First-principles data

* Sr3ZnAl4O10 [Pca21]: r²SCAN electrons per atom (filled shells, Zn 3d) 9.9, band centre from the valence band top (filled shells, Zn 3d) -3.94 eV, electrons per atom (filled shells, Al 3p) 0.7, band centre from the valence band top (filled shells, Al 3p) -2.97 eV, electrons per atom (filled shells, O 2p) 5.3, band centre from the valence band top (filled shells, O 2p) -1.89 eV